{"formula": "LiFeI4", "sg": "P-42c", "xc": "r2SCAN+U+rVV10", "absolute value of the spin moment μ_S at the Fe site (SOC included) [Bohr magnetons]": 3.82}
{"formula": "monoclinic Ca₂Pt₂InGa₃ intermetallic", "sg": "Cm, No. 8", "xc": "r2SCAN meta-GGA", "elastic tensor component C44 [GPa]": 64.3, "elastic tensor component C55 [GPa]": 34.6, "elastic tensor component C66 [GPa]": 30.0, "elastic tensor component C15 [GPa]": -3.5, "elastic tensor component C25 [GPa]": 2.9, "elastic tensor component C35 [GPa]": -2.8}
{"formula": "rhombohedral sodium scandium oxide (NaScO₂)", "sg": "R3m, No. 160", "xc": "HSE06+BSE", "electron–hole binding energy of the lowest direct excitonic state [eV]": 1.126, "energy of the first bright exciton [eV]": 5.363, "refractive index at 589 nm including excitonic effects": 2.023}
{"formula": "TaNi4Pt", "sg": "F-43m", "xc": "r2SCAN meta-GGA", "distance between nearest nickel atoms [angstrom]": 2.34, "Ni–Pt nearest-neighbor distance [angstrom]": 2.74, "Ta–Ni nearest-neighbor distance [angstrom]": 2.75}
{"formula": "trigonal scandium aluminum fluoride (ScAl₂F₉)", "sg": "P3̄m1, No. 164", "xc": "SevenNet-l3i5 (machine-learned potential)", "bulk modulus [GPa]": 110}
{"formula": "trigonal thallium nickel aluminum fluoride (TlNiAlF₆)", "sg": "P312, No. 149", "xc": "r2SCAN+U shifted to the HSE06 gap", "ordinary refractive index at 589 nm": 1.55, "real part of the refractive index for E ∥ c at 589 nm": 1.54}
{"formula": "Ti3NiS6", "sg": "R-3", "case": "(11-20) surface, 11.5 Å film", "xc": "vdW-DF2", "E_vac − E_F [eV]": 5.8}
{"formula": "trigonal Sn₄Cd₂SeTe₅", "sg": "P3m1, No. 156", "case": "cell parameters taken from Sn₄Ge₂SeTe₅", "xc": "DFT (PBEsol)", "remark": "without LO-TO splitting", "maximum zone-center phonon frequency (no LO-TO splitting) [cm^-1]": 138}